Computed values

r²SCAN predicts that ZnAgSr$_4$ (P4/mmm, no. 123) has a ρ × λ (worst axis) of 19.1 ×10⁻¹⁶ Ω m². r²SCAN gives Ti$_2$PuLi$_3$Se$_6$ (C2/m, no. 12) a ρ × λ (worst axis) of 782 ×10⁻¹⁶ Ω m² and a spin polarisation of the current of 100 %. r²SCAN predicts that ZnHf$_2$P (P2$_1$/m, no. 11) has a ρ × λ (worst axis) of 37.3 ×10⁻¹⁶ Ω m². r²SCAN predicts that CaNi5Ga2 (Immm) has a ρ × λ (worst axis) of 25.5 ×10⁻¹⁶ Ω m². r²SCAN predicts that Ir2NbGa (P4/mmm) has a ρ × λ (worst axis) of 11.0 ×10⁻¹⁶ Ω m². r²SCAN gives PtMn$_2$Cr (P4/mmm, no. 123) a ρ × λ (worst axis) of 19.7 ×10⁻¹⁶ Ω m² and a spin polarisation of the current of -31 %. r²SCAN predicts that Co2VGe (P63/mmc) has a ρ × λ (worst axis) of 55.7 ×10⁻¹⁶ Ω m². r²SCAN gives Pt$_2$Pd$_2$Rh (C2/m, no. 12) a ρ × λ (worst axis) of 7.75 ×10⁻¹⁶ Ω m² and a spin polarisation of the current of -11 %. r²SCAN gives intermetallic Ni4ZnIn (#12) a ρ × λ (worst axis) of 9.70 ×10⁻¹⁶ Ω m². r²SCAN predicts that Sn$_2$CuZr (P4/nmm, no. 129) has a ρ × λ (worst axis) of 20.6 ×10⁻¹⁶ Ω m². r²SCAN gives Al$_3$PtCo$_2$Zr$_3$ (P-62m, no. 189) a ρ × λ (worst axis) of 43.0 ×10⁻¹⁶ Ω m². r²SCAN gives Nb$_5$As$_3$ (Pnma, no. 62) a ρ × λ (worst axis) of 40.1 ×10⁻¹⁶ Ω m². r²SCAN gives Mn (elemental manganese) (I4/mmm, no. 139) a ρ × λ (worst axis) of 7.73 ×10⁻¹⁶ Ω m². r²SCAN predicts that La4W3N10 (I4/mmm) has a ρ × λ (worst axis) of 371 ×10⁻¹⁶ Ω m². r²SCAN gives Au$_4$Pd$_3$Mg (C222, no. 21) a ρ × λ (worst axis) of 13.6 ×10⁻¹⁶ Ω m². r²SCAN gives GaAu$_5$Mg (P4/mmm, no. 123) a ρ × λ (worst axis) of 10.3 ×10⁻¹⁶ Ω m². r²SCAN predicts that RhRu$_3$La$_2$Si$_4$ (P-4m2, no. 115) has a ρ × λ (worst axis) of 22.9 ×10⁻¹⁶ Ω m². r²SCAN gives Au$_4$Pd (C2/m, no. 12) a ρ × λ (worst axis) of 12.3 ×10⁻¹⁶ Ω m². r²SCAN predicts that AlPtTb (Pnma, no. 62) has a ρ × λ (worst axis) of 25.6 ×10⁻¹⁶ Ω m². r²SCAN predicts that Ru$_2$GdP$_2$ (I4/mmm, no. 139) has a ρ × λ (worst axis) of 24.0 ×10⁻¹⁶ Ω m². r²SCAN gives Au5GeSb4 (I4/mmm) a ρ × λ (worst axis) of 9.58 ×10⁻¹⁶ Ω m². r²SCAN gives GaFe$_6$Ti (P4/mmm, no. 123) a ρ × λ (worst axis) of 24.4 ×10⁻¹⁶ Ω m² and a spin polarisation of the current of 18 %. r²SCAN gives Co$_3$ZrAs$_2$ (C2/m, no. 12) a ρ × λ (worst axis) of 63.9 ×10⁻¹⁶ Ω m² and a spin polarisation of the current of -8 %. r²SCAN predicts that Ca2Ir2P (C2/c) has a ρ × λ (worst axis) of 92.8 ×10⁻¹⁶ Ω m². r²SCAN predicts that Sc4MgIr5 (P4/mmm) has a ρ × λ (worst axis) of 17.5 ×10⁻¹⁶ Ω m². r²SCAN predicts that BaAg2Al4 (Cmmm) has a ρ × λ (worst axis) of 27.9 ×10⁻¹⁶ Ω m². r²SCAN gives Ru$_3$CoHf$_4$ (Pmmm, no. 47) a ρ × λ (worst axis) of 18.6 ×10⁻¹⁶ Ω m² and a spin polarisation of the current of 9 %. r²SCAN gives Rh$_2$Ca$_3$Sr$_2$ (C2/m, no. 12) a ρ × λ (worst axis) of 29.4 ×10⁻¹⁶ Ω m². r²SCAN gives In$_4$Mg$_6$Ba (P-6m2, no. 187) a ρ × λ (worst axis) of 28.7 ×10⁻¹⁶ Ω m². r²SCAN gives NiPt2B (Pnma) a ρ × λ (worst axis) of 15.1 ×10⁻¹⁶ Ω m² and a spin polarisation of the current of 2 %. r²SCAN predicts that MoV$_{12}$Si$_3$ (Pmmm, no. 47) has a ρ × λ (worst axis) of 20.7 ×10⁻¹⁶ Ω m². r²SCAN gives CrRu2Ir (P4/mmm) a ρ × λ (worst axis) of 5.35 ×10⁻¹⁶ Ω m² and a spin polarisation of the current of 16 %.